Calculated properties

compound	symmetry	theory	volume of the conventional unit cell [Å³]	number of formula units Z
Mg2TeSe	P-4m2	DFT (LDA)	114.2	1